{"formula": "Ba5LaPt4", "sg": "C2/m", "xc": "DFT (r2SCAN)", "K0 [GPa]": 26}